* Ag1 Cl8 Li2 Ru1 (space group P2/m): DFT-r2SCAN magnetization M 0.00 μ_B/atom
* Fe3 Rh1 Ta4 (space group P4/mmm): r2SCAN+rVV10 magnetization M 0.51 μ_B/atom
* Ba1 Cr1 F8 Sr2 (space group P-1): r2SCAN+U magnetization M 0.33 μ_B/atom
* Ba1 Bi15 O48 Ti12 (space group P1): DFT-r2SCAN magnetization M 0.00 μ_B/atom
* Ba2 Cs1 O5 Pu1 (space group Immm): DFT-r2SCAN magnetization M 0.33 μ_B/atom
* NbBO4 (space group I41/amd): DFT-r2SCAN magnetization M 0.00 μ_B/atom
* Cl2 La2 O7 Sb2 (space group C2/m): DFT-r2SCAN magnetization M 0.00 μ_B/atom
* Ba1 O6 Sr1 Ti1 V1 (space group F-43m), in the unit cell of SrBaZrVO6: DFT-r2SCAN magnetization M 0.10 μ_B/atom
* Ca2 La1 Zn1 (space group I4/mmm): r2SCAN+rVV10 magnetization M 0.00 μ_B/atom
* Ce1 Rb1 S2 (space group R-3m), applied [11-20]–[0001] shear of +6.75%: r2SCAN+SOC magnetization M 0.25 μ_B/atom
* Ca2 Ge1 O5 Zn1 (space group Pnma): DFT-PBEsol magnetization M 0.00 μ_B/atom
* Er1 Li1 S2 (space group R-3m): TASK magnetization M 0.75 μ_B/atom